DFT results

compound  symmetry  method  cell volume V [Å³]  number of formula units Z  volume per atom [Å³]
tetragonal CoPdTi4  P4/mmm  DFT-r2SCAN  91.09  1  15.18